Calculated properties

ordered Mg0.25Zn0.75O in Amm2, orthorhombic, -3.6% uniaxial strain along [010], other dimensions held by DFT (PBEsol) (remark: doubtful) => low-frequency dielectric constant 8.3
B3 BeS by DFT (PBEsol) => isotropic Poisson ratio (VRH) 0.222, isotropic aggregate V_P 8.770 km s⁻¹, polycrystalline transverse sound velocity 5.243 km s⁻¹, Debye temperature derived from elastic moduli 713.6 K
antifluorite Be2C by DFT (PBEsol) => low-frequency dielectric constant 14.5
ordered Hf0.5Ti0.5Si(110) slab in P21/m, monoclinic, 15.1 Å film by DFT (PBE) => density of states within about 0.2 eV of the Fermi energy 0.577 states/eV per atom